DFT results

r2SCAN+rVV10 gives Y<sub>2</sub>SiBr<sub>2</sub> (space group R-3m, no. 166) an energy above hull of 0.0 meV/atom, a cohesive energy of 4.90 eV/atom and a density of 4.26 g/cm³. r2SCAN+rVV10 gives K<sub>4</sub>YNp<sub>3</sub>S<sub>8</sub> (space group R-3m, no. 166) an electron mass (in the ab plane) of 0.38 m_e and an electron mass (along c) of 0.75 m_e. r2SCAN with HSE06 band edges predicts that chromium on the cadmium site (Cr<sub>Cd</sub>) in BeCdSi<sub>2</sub>P<sub>4</sub> (space group I-4, no. 82) (in the growth that favours it most) has a formation energy with Fermi level in mid gap of 0.89 eV. Boltzmann equation in r2SCAN+rVV10, with Zn's mass set to 115 gives ZnIn2SnN4 (space group Pmn21) (temperature: 300, grain: 20, mass of: Zn, mass: 115.0) a mean lattice thermal conductivity at 300 K by the Boltzmann equation in r2SCAN, with one element's mass changed of 42.65 W/(m K), a lattice thermal conductivity in its best direction at 300 K by the Boltzmann equation in r2SCAN, with one element's mass changed of 45.35 W/(m K), a lattice thermal conductivity in its worst direction at 300 K by the Boltzmann equation in r2SCAN, with one element's mass changed of 39.78 W/(m K), a ratio of the best direction's lattice thermal conductivity to the worst's at 300 K by the Boltzmann equation in r2SCAN, with one element's mass changed of 1.14, a mean lattice thermal conductivity with one isotope of each element at 300 K by the Boltzmann equation in r2SCAN, with one element's mass changed of 45.21 W/(m K) and a mean width of the phonons, as a share of their frequency, at 300 K by the Boltzmann equation in r2SCAN, with one element's mass changed of 0.39 %.